Computed values

Crystal & Symmetry & experiment & Functional & Result \\
\hline
Au1 Ca1 Tl1 & P$\bar{6}$2m & - & PET-OMAD, quasi-harmonic to first order, at constant pressure, on a structure that the potential relaxed and DFT didn't & heat capacity at constant pressure at 300 K by a learned potential 76.2 J/(mol K) \\
C1 Ti1 Zr1 & R3m & - & DFT (PBEsol) & frequency of the lowest Γ-point optical mode (negative values denote imaginary frequencies) 227.6 cm^-1; average linear thermal expansion coefficient at 300 K 5.270 ×10⁻⁶ K⁻¹; average Grüneisen parameter at 300 K 0.923; isobaric heat capacity at 300 K 60.69 J/(mol K); S at 298.15 K 60.75 J/(mol K) \\
cubic SrF2 & Fm-3m & linear thermal expansion coefficient 18.4 10⁻⁶/K (293 K), Grüneisen parameter 1.62 (fluorite, thermal expansion data), heat capacity 69.9 J/(mol K) (295 K), standard entropy 82.13 J/(mol K) (298 K) & DFT (PBEsol) & frequency of the lowest Γ-point optical mode (negative values denote imaginary frequencies) 216.5 cm^-1; average linear thermal expansion coefficient at 300 K 17.86 ×10⁻⁶ K⁻¹; average Grüneisen parameter at 300 K 1.684; isobaric heat capacity at 300 K 69.81 J/(mol K); S at 298.15 K 82.08 J/(mol K) \\
B9O13Cl & P21 & - & r2SCAN+rVV10, harmonic & edge wavenumber ratio ν$_{high}$/ν$_{low}$ for the first gap in the r2SCAN lattice vibration spectrum (1 in the absence of a gap) 1; zero-point energy (ZPE) calculated with r2SCAN 130.6 meV per atom; r2SCAN vibrational entropy at 298 K 200 J/(mol K) \\